Simulation summary

Ni$_3$ScO$_6$ (space group #148) was studied in r²SCAN, where its unit-cell volume (hexagonal axes, Z = 3) equals 279.9 Å³.